Simulation summary

crystal, symmetry, case, theory, result
AgPdGa, "P-6m2, hexagonal", using the MgPdGa cell parameters, DFT-PBEsol, "resistivity times mean free path, ρλ (in the basal plane) 8.585 10⁻¹⁶ Ω m²; resistivity times mean free path, ρλ (along c) 11.70 10⁻¹⁶ Ω m²"
MgVRh2, "P4/mmm, tetragonal", -, DFT-r2SCAN, "resistivity times mean free path, ρλ (in the basal plane) 8.840 10⁻¹⁶ Ω m²; resistivity times mean free path, ρλ (along c) 6.408 10⁻¹⁶ Ω m²"
TiMo3, "P4/mmm, tetragonal", -, DFT-PBEsol, "resistivity times mean free path, ρλ (in the basal plane) 6.363 10⁻¹⁶ Ω m²; resistivity times mean free path, ρλ (along c) 6.008 10⁻¹⁶ Ω m²; energy relative to the Immm structure 34.84 meV/atom"
δ-hafnium nitride, -, -0.8% [111] uniaxial strain, DFT-r2SCAN, "resistivity times mean free path, ρλ (in the basal plane) 6.546 10⁻¹⁶ Ω m²; resistivity times mean free path, ρλ (along c) 6.685 10⁻¹⁶ Ω m²; energy relative to the unstrained cell 0.740 meV/atom; uniaxial stress, positive in tension -2.555 GPa"